We ran r2SCAN+D4 on monoclinic ThC2 and found that its unit cell volume (Z = 4) is 186.4 Å³.

We ran DFT-PBEsol on YFe4Al8 [I4/mmm] and found that its unit cell volume (26 atoms) is 371.2 Å³.

We ran DFT (r2SCAN) on NaAuTe [P6_3mc] (remark: doubtful: this method may have relaxed the cell to another structure than the given one) and found that its unit cell volume is 159.6 Å³ and its number of atoms in the cell is 6.

When Ag2In2SeTe3 [C2] is calculated with PET-MAD-S 1.6+D3(BJ) (machine-learned potential), the volume of the conventional unit cell (16 atoms) is 508.9 Å³.

We ran DFT-PBEsol on CaC2 [I4/mmm] and found that its cell volume V (6 atoms) is 92.48 Å³.

When Rb2LiIrF6 [Fm-3m] is calculated with DFT (r2SCAN), the conventional cell volume is 559.1 Å³, the number of formula units Z is 4 and the volume per atom is 13.98 Å³.

We ran MACE-MPA-0 (machine-learned potential) on RbMg4ScAs4 [P2/m] and found that its unit cell volume (10 atoms) is 241.6 Å³.

When CuAu-I-type MnNi is calculated with DFT (r2SCAN), the unit-cell volume (2 atoms) is 23.97 Å³ and the volume per atom is 11.99 Å³.